{"formula": "CaSeO3", "sg": "P21/m, monoclinic", "xc": "r2SCAN+U", "total magnetic moment per formula unit [μB]": 0.00}
{"formula": "W2Mo5", "sg": "R-3m, rhombohedral", "xc": "r2SCAN meta-GGA", "net magnetic moment [μB per formula unit]": 0.00}
{"formula": "RbNaIrF6", "sg": "P312", "xc": "PBEsol+SOC", "remark": "doubtful", "magnetic moment [μB per formula unit]": 0.34}
{"formula": "HfTi4Ta4W", "sg": "P4/m", "xc": "r2SCAN meta-GGA", "total spin moment [μB per formula unit]": 0.00}
{"formula": "LiAlH4", "sg": "Pbcn, orthorhombic", "xc": "r2SCAN meta-GGA", "net magnetic moment [μB per formula unit]": 0.00}
{"formula": "Sr2OSe", "sg": "P4/nmm, tetragonal", "xc": "r2SCAN+rVV10", "net moment [μB/formula unit]": 0.00}
{"formula": "RbBiO2", "sg": "C2/c, monoclinic", "xc": "HSE06 hybrid DFT", "total magnetic moment [μB per formula unit]": 0.00}
{"formula": "InFeI3", "sg": "C2/m, monoclinic", "xc": "r2SCAN+rVV10", "remark": "another spin order may be lower", "total spin moment [μB/formula unit]": 4.0}
{"formula": "NdZnSbO", "sg": "P4/nmm", "xc": "GGA-PBE", "remark": "4f moments left out", "net magnetic moment per f.u. [μB]": 0.00}
{"formula": "TeS2", "sg": "P-3m1", "xc": "HSE06+D3", "magnetic moment [μB/formula unit]": 0.00}
{"formula": "FeIn", "sg": "Pm-3m", "xc": "r2SCAN meta-GGA", "remark": "another spin order may be lower", "total spin moment [μB/formula unit]": 2.48}
{"formula": "MgMnZn6", "sg": "Amm2, orthorhombic", "xc": "r2SCAN meta-GGA", "remark": "another spin order may be lower", "magnetic moment per formula unit [μB]": 3.24}
{"formula": "Li2RuO3", "sg": "P21/m, monoclinic", "xc": "r2SCAN meta-GGA", "remark": "the magnetic order is undecided", "magnetic moment [μB/formula unit]": 1.00}
{"formula": "CaIrO3-type NaCoF3", "xc": "GGA-PBEsol", "remark": "other calculations of this phase find no net moment", "total spin moment [μB/formula unit]": 3.0}
{"formula": "Ba2Mn2Sb2O", "sg": "P63/mmc, hexagonal", "xc": "GGA-PBEsol", "remark": "other calculations of this phase find no net moment", "total magnetic moment [μB per formula unit]": 9.57}
{"formula": "MgTi2Ag2", "sg": "I4/mmm, tetragonal", "xc": "r2SCAN meta-GGA", "net magnetic moment per f.u. [μB]": 0.00}
{"formula": "B1 ErAs", "xc": "r2SCAN meta-GGA", "remark": "4f moments left out", "net magnetic moment [μB/formula unit]": 0.00}
{"formula": "Pd3Fe", "sg": "C2/m, monoclinic", "xc": "GGA-PBEsol", "remark": "another spin order may be lower", "total magnetic moment [μB per formula unit]": 4.02}
{"formula": "MnCoS", "sg": "F-43m", "xc": "GGA-PBE", "remark": "another spin order may be lower", "total spin moment [μB per formula unit]": 3.99}
{"formula": "BaPt2Cd4", "sg": "P42/mnm", "xc": "r2SCAN meta-GGA", "magnetic moment [μB per formula unit]": 0.00}
{"formula": "WVO4", "sg": "Cmmm", "xc": "AM05", "magnetic moment [μB per formula unit]": 2.04}
{"formula": "TaTi2RuO8", "sg": "Pmmm, orthorhombic", "xc": "SCAN", "remark": "another spin order may be lower", "net moment [μB/formula unit]": 1.11}
{"formula": "CrMnTe2", "sg": "Imm2, orthorhombic", "xc": "GGA-PBE", "remark": "another spin order may be lower", "total spin moment per formula unit [μB]": 7.83}
{"formula": "FePt", "sg": "Pm-3m, cubic", "xc": "r2SCAN meta-GGA", "remark": "not the ground state", "magnetic moment per formula unit [μB]": 3.57}
{"formula": "Sr2UVO6", "sg": "P21/c, monoclinic", "xc": "r2SCAN+U", "magnetic moment [μB per formula unit]": 0.00}
{"formula": "FeCoCu", "sg": "P3m1, trigonal", "xc": "GGA-PBE", "remark": "another spin order may be lower", "total magnetic moment per formula unit [μB]": 3.84}
{"formula": "Sc2Ni3C6", "sg": "Cmmm", "xc": "GGA-PBE", "total magnetic moment [μB/formula unit]": 0.00}
{"formula": "KLaTe2", "sg": "I41/amd, tetragonal", "xc": "r2SCAN+rVV10", "total spin moment [μB per formula unit]": 0.00}
{"formula": "Pt2Te3", "sg": "R-3m", "xc": "GGA-PBE", "net magnetic moment [μB per formula unit]": 0.00}
{"formula": "Ta2NbC3", "sg": "Immm, orthorhombic", "xc": "r2SCAN meta-GGA", "total magnetic moment [μB/formula unit]": 0.00}
{"formula": "CeWO4Br", "sg": "Pc, monoclinic", "xc": "r2SCAN+U", "total magnetic moment [μB per formula unit]": 1.00}
{"formula": "TiMnTe4", "sg": "P-3m1, trigonal", "xc": "r2SCAN+rVV10", "magnetic moment [μB/formula unit]": 3.12}